First-principles data

Cs2CdZnF6 (Fm-3m) by optB88-vdW -> isotropic Poisson ratio (VRH) 0.289, aggregate compressional wave velocity V_P 4.461 km/s, S-wave velocity of the polycrystalline material 2.429 km/s, Debye temperature from elastic constants 315.0 K
Ta2Mn3Fe (P6_3/mmc) by r2SCAN -> shortest Mn–Mn distance 2.40 Å, shortest Mn–Fe bond length 2.44 Å, shortest Ta–Mn bond length 2.84 Å
MgZnO2 (Pmn21), +0.8% biaxial strain in the (001) plane by MACE-MPA-0 (machine-learned potential) -> average volume per atom 12.9 A^3/atom
ordered Mg0.5Zn0.5Au (P6_3/mmc) by r2SCAN -> CIELAB lightness L* 84, CIELAB a* 2, CIELAB yellow-blue coordinate b* -1, chroma (C*_ab) 2